First-principles data

fluorite-type AuGa2; r²SCAN; cell volume: 227.2 Å³; number of atoms in the cell: 12; volume per atom: 18.93 Å³
TbAl4 (Imma); r²SCAN; cell volume (Z = 4): 376.8 Å³
ThCoNiGa2 (P4/nmm); r²SCAN; cell volume (10 atoms): 168.2 Å³
Cu2AlInS4 (C2); PET-OMAD-S (machine-learned potential); cell volume: 309.8 Å³; number of formula units Z: 2; volume per atom: 19.36 Å³
Na2VO2(BO3) (Pm); r²SCAN; cell volume: 101.1 Å³; number of atoms in the cell: 9
FeB-type MnB (Pnma); HSE; cell volume: 74.64 Å³; number of atoms in the cell: 8
Ga5PAs3Sb (Imm2); LDA; cell volume: 454.7 Å³; number of formula units Z: 2
Fe2CoNiPd4P4 (I-42m); r²SCAN; cell volume: 300.7 Å³; number of atoms in the cell: 24